BaCo₂P₄O₁₄ [P1̄] by r²SCAN+U -> mean Bader basin volume (Ba) 25.0 Å³, mean Bader basin volume (Co) 7.5 Å³, mean Bader basin volume (P) 2.8 Å³, mean Bader basin volume (O) 15.1 Å³
Pd₈La₃Sr [P3m1] by DFT (r2SCAN) -> mean Bader basin volume (Sr) 17.2 Å³, mean Bader basin volume (La) 21.3 Å³, mean Bader basin volume (Pd) 20.1 Å³
Y₂GeTe [R3m] by r²SCAN+rVV10 -> mean Bader basin volume (Y) 17.0 Å³, mean Bader basin volume (Ge) 35.5 Å³, mean Bader basin volume (Te) 41.5 Å³
InNaBr₂ [Fd3̄m] by r²SCAN+rVV10 -> mean Bader basin volume (Na) 9.9 Å³, mean Bader basin volume (In) 30.8 Å³, mean Bader basin volume (Br) 40.7 Å³
ZnAu₄Sr₂Si₃ [P4̄m2] by DFT (r2SCAN) -> mean Bader basin volume (Sr) 17.9 Å³, mean Bader basin volume (Au) 25.1 Å³, mean Bader basin volume (Zn) 14.5 Å³, mean Bader basin volume (Si) 16.7 Å³
Pd₇Sr₃B₂ [R3̄m] by DFT (r2SCAN) -> mean Bader basin volume (Sr) 17.9 Å³, mean Bader basin volume (Pd) 20.3 Å³, mean Bader basin volume (B) 7.6 Å³
In₆Ni₆Sr [Immm] by DFT (r2SCAN) -> mean Bader basin volume (Sr) 16.6 Å³, mean Bader basin volume (Ni) 14.5 Å³, mean Bader basin volume (In) 19.1 Å³
Ni₉O₁₀ [P1̄] by r²SCAN+U -> mean Bader basin volume (Ni) 8.2 Å³, mean Bader basin volume (O) 10.5 Å³
PdNiSrAs₂ [I4/mmm] by DFT (r2SCAN) -> mean Bader basin volume (Sr) 17.2 Å³, mean Bader basin volume (Ni) 13.8 Å³, mean Bader basin volume (Pd) 19.4 Å³, mean Bader basin volume (As) 20.7 Å³
C₁₈H₁₅Cl₃PSb [P1̄] by r²SCAN+rVV10 -> mean Bader basin volume (C) 11.8 Å³, mean Bader basin volume (Sb) 22.6 Å³, mean Bader basin volume (P) 11.7 Å³, mean Bader basin volume (H) 6.8 Å³, mean Bader basin volume (Cl) 31.8 Å³
Au₃GeBi [Imma] by DFT (r2SCAN) -> mean Bader basin volume (Au) 22.0 Å³, mean Bader basin volume (Ge) 16.6 Å³, mean Bader basin volume (Bi) 26.4 Å³
PdSr₃Ba [Pc] by r²SCAN+rVV10 -> mean Bader basin volume (Ba) 50.8 Å³, mean Bader basin volume (Sr) 44.7 Å³, mean Bader basin volume (Pd) 52.4 Å³